r2SCAN predicts that TiTaN<sub>2</sub> (P4/mmm) has a total spin moment per formula unit of 0.00 μB.
r²SCAN+rVV10 predicts that CoCu (P63/mmc) (remark: another spin order may be lower) has a total spin moment per formula unit of 1.83 μB.
r²SCAN+rVV10 gives SnGeO<sub>3</sub> (R-3) a total spin moment per formula unit of 0.00 μB.
r2SCAN gives IrBe (Pm-3m) a total spin moment per formula unit of 0.00 μB.
RPBE predicts that LaTiO<sub>3</sub> (P3m1) (remark: another spin order may be lower) has a total spin moment per formula unit of 1.00 μB.
HSE06 predicts that Cu<sub>2</sub>S (Pbcn) has a total spin moment per formula unit of 0.00 μB.
r2SCAN predicts that ZrSnTe<sub>4</sub> (Cmc2<sub>1</sub>) has a total spin moment per formula unit of 0.00 μB.
r²SCAN+rVV10 gives GeBrF (P2<sub>1</sub>) a total spin moment per formula unit of 0.00 μB.
PBEsol gives AmI<sub>2</sub> (P2<sub>1</sub>/c) a total spin moment per formula unit of 7.00 μB.
r2SCAN gives TiV<sub>4</sub> (P4<sub>2</sub>/mnm) a total spin moment per formula unit of 0.00 μB.
r²SCAN+rVV10 gives AgPbI<sub>3</sub> (P-31m) a total spin moment per formula unit of 0.00 μB.
r2SCAN gives D03 Fe<sub>3</sub>Al a total spin moment per formula unit of 7.44 μB.
r2SCAN predicts that Ti<sub>3</sub>Nb<sub>2</sub>B<sub>6</sub> (Cmmm) has a total spin moment per formula unit of 0.00 μB.
r2SCAN predicts that Li<sub>2</sub>PbCuF<sub>8</sub> (Cmmm) has a total spin moment per formula unit of 0.00 μB.
PBE predicts that CsSrPS4 (P21/m) has a total spin moment per formula unit of 0.00 μB.
r2SCAN gives Nb<sub>6</sub>CO<sub>2</sub> (P-31m) a total spin moment per formula unit of 0.00 μB.